Computed values

Formula	Symmetry	Case	Method	Result
CaBaNCl	P21/m, no. 11	no spin	r²SCAN+rVV10	D_calc 4.11 g/cm^3; cohesive energy per atom 4.37 eV per atom
BaZnBr4	I41/a	-	DFT-HSE06	calculated bandgap 4.90 eV